Simulation summary

HgCd4S5 (R3m); r²SCAN+rVV10; electrons per atom (filled shells, Hg 5d) 10; band centre from the valence band top (filled shells, Hg 5d) -6.21 eV; electrons per atom (filled shells, Cd 4d) 10; band centre from the valence band top (filled shells, Cd 4d) -7.82 eV; electrons per atom (filled shells, S 3p) 5.2; band centre from the valence band top (filled shells, S 3p) -2.29 eV
KZnIn6 (P4/mmm); r²SCAN; electrons per atom (filled shells, K 3p) 6.0; band centre from the Fermi level (filled shells, K 3p) -15.22 eV; electrons per atom (filled shells, Zn 3d) 10; band centre from the Fermi level (filled shells, Zn 3d) -7.72 eV; electrons per atom (filled shells, In 5s) 1.2; band centre from the Fermi level (filled shells, In 5s) -5.57 eV
Ba2Sr6Ca (C2/m); r²SCAN; electrons per atom (filled shells, Ba 5p) 6.0; band centre from the Fermi level (filled shells, Ba 5p) -14.62 eV
MoNi9Sn2 (P4/mmm); r²SCAN; electrons per atom (filled shells, Mo 4d) 5.4; band centre from the Fermi level (filled shells, Mo 4d) -3.80 eV; electrons per atom (filled shells, Ni 3d) 8.9; band centre from the Fermi level (filled shells, Ni 3d) -2.23 eV; electrons per atom (filled shells, Sn 5s) 1.4; band centre from the Fermi level (filled shells, Sn 5s) -8.91 eV